We ran r2SCAN+rVV10 on Ni₃S₂ (213̄1) deposited on SrZrN₂ (101̄4) and found that its shortest distance across is 2.73 Å and its interface dipole is 2.04 eV. We ran HSE06 on a Be–C defect pair (Be_B–C_N) in h-BN and found that its binding energy (positive if they attract) (Be_B(0) + C_N(+1) → Be_B–C_N(+1)) is 0.60 eV, its binding energy (positive if they attract) (Be_B(0) + C_N(0) → Be_B–C_N(0)) is 0.40 eV, its binding energy (positive if they attract) (Be_B(-1) + C_N(0) → Be_B–C_N(-1)) is -0.78 eV and its binding energy (positive if they attract) (Be_B(-1) + C_N(-1) → Be_B–C_N(-2)) is -1.84 eV. When amorphous Zr–Al–O (23.9 at.% Zr, 11.3 at.% Al and 64.8 at.% O) is calculated with r2SCAN+rVV10 (remark: a learned potential made the glass; this method failed its lab check; its conductivities tend to be low), the Allen-Feldman thermal conductivity (600 K) is 1.26 W/(m K). We ran r2SCAN on the (100) surface of TiO(SO4) [Pnma] and found that its surface energy is 0.5 J/m2. We ran r2SCAN+rVV10 on CoLa₂S [Cmcm, no. 63] and found that its elastic constant (C44) is 23.8 GPa, its elastic constant (C55) is 59.3 GPa and its elastic constant (C66) is 21.1 GPa. We ran r2SCAN+D3(BJ) on MoCs₂O₂S₂ [C2/c, no. 15] (under biaxial strain of -3.6% in the (001) plane) and found that its volume is 27 Å³/atom. When ZnHgK₂Br₆ [R3, no. 146] is calculated with r2SCAN+rVV10, the field gradient Vzz (Zn) is 12.7 ×10²¹ V/m², the field gradient's asymmetry (Zn) is 0.00, the quadrupole coupling size (Zn) is 37.4 MHz and the highest NQR line (Zn) is 11.2 MHz. We ran r2SCAN+U on NbFeO₄ [Pnc2, no. 30] and found that its elastic constant (C11) is 325 GPa, its elastic constant (C12) is 154 GPa, its elastic constant (C13) is 110 GPa, its elastic constant (C22) is 307 GPa, its elastic constant (C23) is 157 GPa and its elastic constant (C33) is 266 GPa. We ran HSE06 on Ga2Te3 [P21/c] and found that its calculated band gap is 1.6 eV. As measured, Ga2Te3 (sphalerite, F-43m) has a band gap of 1.35 eV (298 K). We ran PBEsol on Au₂BaSiSe₂Te₂ [C2, no. 5] (in the BaAg₂SiSe₂Te₂ lattice) and found that its lowest optical phonon at the zone centre (negative if imaginary) is 13.90 cm⁻¹. When SrSb₂F₁₂ [C2, no. 5] is calculated with r2SCAN+rVV10, the field gradient Vzz (Sr) is -1.21 ×10²¹ V/m², the field gradient's asymmetry (Sr) is 0.55, the quadrupole coupling size (Sr) is 8.93 MHz, the highest NQR line (Sr) is 1.45 MHz, the field gradient Vzz (Sb) is 5.08 ×10²¹ V/m² and the field gradient's asymmetry (Sb) is 0.25. When α-BiI is calculated with r2SCAN+rVV10, the bulk over shear modulus is 2.14, the longitudinal sound speed is 1.91 km/s, the transverse sound speed is 1.02 km/s, the mean sound speed is 1.14 km/s, the Debye temperature is 99 K and the minimum lattice thermal conductivity is 0.19 W/(m K). When I41/amd LuPO4(100) on P63/mmc MoSe2(0001) is calculated with r2SCAN+rVV10 with HSE06 band edges, the valence offset (film less substrate) is -3.51 eV and the conduction offset (film less substrate) is 3.38 eV. We ran r2SCAN+rVV10 on PdRb₂Br₂Cl₂ [Cmmm, no. 65] and found that its distance to the next valence band is 0.16 eV. We ran Boltzmann equation in r2SCAN+U on FeZnGe₂O₆ [C2/c, no. 15] (remark: without scattering by spins) and found that its ratio of the best direction's lattice thermal conductivity to the worst's at 300 K by the Boltzmann equation in r2SCAN+U is 1.89, its lattice thermal conductivity in r2SCAN+U at 300 K in the worst direction is 3.84 W/(m K) and its mean lattice thermal conductivity at 300 K by the Boltzmann equation in r2SCAN+U is 5.06 W/(m K). We ran PBEsol on Heusler GaMnCo₂ [Fm3̄m, no. 225] (+3% axial strain in the [111] direction) and found that its lowest optical phonon at the zone centre (negative if imaginary) is 211.5 cm⁻¹.